DFT results

At the r²SCAN+rVV10 level, CsPb intermetallic (I4_1/acd, No. 142) shows a net moment of 0.00 μB per atom.
According to DFT (r2SCAN), F1 N1 Pa1 (R-3m, No. 166) has a nearest neighbours (Pa–N) of 2.26 Å and a nearest neighbours (Pa–F) of 2.58 Å.
According to hybrid DFT (HSE06), a nearest-neighbor H_i–O_i pair in sapphire (alumina) (remark: the host may rearrange around H_i–O_i(-3)) has a binding energy (positive if they attract) (H_i(-1) + O_i(-2) → H_i–O_i(-3)) of -0.25 eV.
According to DFT (PBEsol), barium magnesium oxide (Ba2MgO3) (Immm, No. 71) has an energy of formation of -2.44 eV per atom.
At the MACE-MPA-0 (machine-learned potential) level, Li1 S1 Se1 Tl1 (I2_12_12_1, No. 24) shows a lowest optical phonon at the zone centre (negative if imaginary) of 45.67 cm⁻¹.
At the DFT (r2SCAN) level, PbLa3VO8 (Cmcm) shows a bulk over shear modulus of 2.69, a longitudinal sound speed of 4.77 km/s, a transverse sound speed of 2.38 km/s, a mean sound speed of 2.67 km/s, a Debye temperature of 315 K and a minimum lattice thermal conductivity of 0.83 W/(m K).
According to rev-vdW-DF2, a (100) slab of hafnium zirconium tantalum silicide (HfZrTa2Si2) (I4mm, No. 107) (5.7 Å thick film) has a density of states within about 0.2 eV of the Fermi level of 1.147 states/eV per atom.
According to DFT (PBEsol), Ga5AlAs6 (P31m) has a calculated widest gap near the Fermi level of 0.583 eV and a calculated gap between filled and empty levels of 0.583 eV.
According to DFT (r2SCAN), As1 Ga1 Sr1 Te1 (Cmc2_1, No. 36) has a shear modulus of 19 GPa and a Young's modulus of 49 GPa.
At the DFT (r2SCAN) level, palladium copper antimonide (PdCu5Sb3) (Pmmn, No. 59) shows a volume of 16.5 Å³ per atom.
According to DFT (r2SCAN), BiMgF6 (R-3) has a gap slope with pressure of 14.3 meV/GPa, a calculated gap slope with log volume of -0.26 eV, a calculated least direct gap slope with log volume of -0.96 eV, a log moment slope with log volume of -0.01 and a hydrostatic bulk modulus of 18.4 GPa.
At the DFT (r2SCAN) level, Ba2Au4Zn3In (P-4m2) shows an electrons per atom (filled shells, In 5s) of 1.6, a band centre from the Fermi level (filled shells, In 5s) of -5.40 eV, an electrons per atom (filled shells, In 5p) of 2.8 and a band centre from the Fermi level (filled shells, In 5p) of -2.65 eV.
At the DFT (r2SCAN) level, NiGa intermetallic (P6/mmm, No. 191) shows a mean Bader charge (Ni) of -0.36 e and a mean Bader charge (Ga) of 0.36 e.
According to r²SCAN shifted to the HSE06 gap, Ca3(PO4)2 (tricalcium phosphate) (Amm2, No. 38) has a refractive index at 589 nm (along a) of 1.65, a refractive index at 589 nm (along b) of 1.63 and a refractive index at 589 nm (along c) of 1.65. Measurements on Ca3(PO4)2 (whitlockite, R3c) find a refractive index of 1.629 (at 589 nm, in the basal plane) and a refractive index of 1.626 (single crystal, at 589 nm, along c, natural crystal, minor Fe, Mg, Mn for Ca).
At the r²SCAN+rVV10 with HSE06 band edges level, hexagonal WSe2(0001) with a trigonal Se(10-10) overlayer shows a valence offset (film less substrate) of -0.25 eV and a conduction offset (film less substrate) of -0.09 eV.
At the DFT (r2SCAN) level, Ba1 F6 Sb1 (C2/m, No. 12) shows a highest phonon frequency of 535 cm-1.
According to DFT (r2SCAN), SrMg5Sn2 intermetallic (Immm, No. 71) has a mean Bader charge (Sr) of 1.36 e and a mean Bader charge (Sn) of -3.12 e.
According to r²SCAN+rVV10, P63/mmc V2AlC(0001) on P3221 SiO2(01-11) has a shortest distance across of 1.95 Å and an interface dipole of 1.31 eV.
At the r²SCAN+rVV10 level, Ni3RhTe8 (C2/m) shows a layer spacing in the crystal of 5.30 Å and a shortest contact between layers of 3.46 Å.
According to r²SCAN with HSE06 band edges, Sr-site vanadium in barium strontium fluoride (BaSr3F8) (Pm-3m, No. 221) has a unpaired electrons (charge +3) of 0.00, a unpaired electrons (charge +2) of 1, a unpaired electrons (charge +1) of 2, a unpaired electrons (charge 0) of 3 and a unpaired electrons (charge -1) of 4.
At the DFT (r2SCAN) level, HfPdAu intermetallic (I4mm, No. 107) shows an energy of formation of -0.81 eV per atom.
According to r²SCAN with the coupling to phonons, CaMg8 intermetallic (I4/mmm, No. 139) has a Sommerfeld coefficient γ in r2SCAN, with any correction for spin-orbit coupling of 12.44 mJ/(mol K²).
According to r²SCAN+U, LiCoPO4 (lithium cobalt phosphate) (C2/c, No. 15) has an electron mass (at 3° from the normal to the ab plane) of 17 m_e.
At the DFT (PBEsol) level, As1 Bi2 Ga5 P2 (C2, No. 5) shows a lowest optical phonon at the zone centre (negative if imaginary) of 56.27 cm⁻¹.
At the r²SCAN+rVV10 level, cubic Ar(100)/tetragonal SnO2(100), fit 2 shows a work of separation of 0.180 J/m², a shortest distance across of 3.21 Å and an interface dipole of -0.401 eV.
At the DFT (r2SCAN) level, Sr8Ag2Al intermetallic (Cm, No. 8) shows a mean Bader charge (Sr) of 0.94 e, a mean Bader charge (Ag) of -2.41 e and a mean Bader charge (Al) of -2.69 e.
According to r²SCAN+rVV10, Ca2SnBi6 (C2/m) has an elastic constant (C11) of 53.2 GPa, an elastic constant (C12) of 22.4 GPa, an elastic constant (C13) of 21.4 GPa, an elastic constant (C22) of 62.5 GPa, an elastic constant (C23) of 40.0 GPa and an elastic constant (C33) of 60.2 GPa.
At the DFT (r2SCAN) level, NiAuAl2 intermetallic (P4/mmm, No. 123) shows a resistivity times mean free path along worst axis of 12.0 ×10⁻¹⁶ Ω m².
At the MACE-MPA-0 (machine-learned potential) level, P1 Sb3 Sc4 (Cmmm, No. 65) shows a lowest optical phonon at the zone centre (negative if imaginary) of 71.53 cm⁻¹.
According to hybrid DFT (HSE06), As1 Br3 Ra3 (Pm-3m, No. 221) has a calculated least direct gap of 1.59 eV, a calculated band gap with spin-orbit coupling of 1.59 eV and a calculated least direct gap with spin-orbit coupling of 1.59 eV.
According to r²SCAN+U, Sr2NiF7 (P21/c) has an electrons per atom (filled shells, Ni 3d) of 7.9, a band centre from the valence band top (filled shells, Ni 3d) of -3.19 eV, an electrons per atom (filled shells, F 2p) of 5.7 and a band centre from the valence band top (filled shells, F 2p) of -2.35 eV.
According to DFT (r2SCAN), a (31-2) slab of scandium zirconium nitride (Sc3Zr2N4) (C2/m, No. 12) has a surface energy of 1.41 J/m².